Task: estimate the DFT-HSE06 result for a Ga–C defect pair (Ga_Si–C_O) in α-quartz silicon dioxide (P3_221, trigonal) (remark: C_O–Ga_Si(+1) has rearranged away from the named sites; C_O–Ga_Si can rearrange into a lower defect).
Answer: metastable transition level ε(2+/1+) measured from the VBM 1.04 eV and metastable transition level ε(2+/1+) measured down from the CBM 6.74 eV

Q: What does DFT-r2SCAN give for a Ge–Cl defect pair (Ge_Zr–Cl_O) in monoclinic zirconium dioxide (P2_1/c, monoclinic) (remark: Cl_O–Ge_Zr(+5) may not be converged; the host may rearrange around Cl_O–Ge_Zr(+5))?
A: The metastable transition level ε(5+/4+) measured from the VBM is -0.18 eV.

Task: estimate the DFT-HSE06 result for a Sr–S defect pair (Sr_Hf–S_O) in monoclinic hafnia.
Answer: metastable transition level ε(3+/2+) measured from the VBM 1.01 eV, metastable transition level ε(3+/2+) measured down from the CBM 4.68 eV, metastable transition level ε(2+/1+) measured from the VBM 2.56 eV, metastable transition level ε(2+/1+) measured down from the CBM 3.13 eV, metastable transition level ε(1+/0) measured from the VBM 1.62 eV and metastable transition level ε(1+/0) measured down from the CBM 4.06 eV

Q: What does DFT-r2SCAN give for a Si–F defect pair (Si_Ga–F_N) in gallium(III) nitride?
A: The metastable transition level ε(3+/2+) measured from the VBM is 1.65 eV and the metastable transition level ε(2+/1+) measured from the VBM is 1.33 eV.

Q: What does DFT-HSE06 give for a P–B defect pair (P_Si–B_Si) in sinoite (disilicon dinitride oxide) (remark: some electrons of B_Si–P_Si(-4) may be the host's own; B_Si–P_Si(-4) may not be converged; the host may rearrange around B_Si–P_Si(-4))?
A: The metastable transition level ε(3-/4-) measured from the VBM is 6.43 eV and the metastable transition level ε(3-/4-) measured down from the CBM is 0.18 eV.

Task: estimate the DFT-HSE06 result for Zn on Ga's site next to a vacancy of Ga in InGaZnO4 (P2/m) (an ordered alloy) (remark: the host may rearrange around Zn_Ga–v_Ga(-1)).
Answer: metastable transition level ε(1-/2-) measured from the VBM 2.24 eV and metastable transition level ε(1-/2-) measured down from the CBM 0.74 eV

Task: estimate the DFT-r2SCAN result for a Hf–C defect pair (Hf_Al–C_Al) in alpha-aluminum oxide (remark: C_Al–Hf_Al(0) has rearranged away from the named sites).
Answer: metastable transition level ε(1+/0) measured from the VBM 3.38 eV and metastable transition level ε(0/1-) measured from the VBM 4.93 eV

Q: What does DFT-HSE06 give for a Cl–Al defect pair (Cl_Se–Al_Zn) in zinc(II) selenide?
A: The metastable transition level ε(2+/1+) measured from the VBM is 2.41 eV and the metastable transition level ε(2+/1+) measured down from the CBM is 0.01 eV.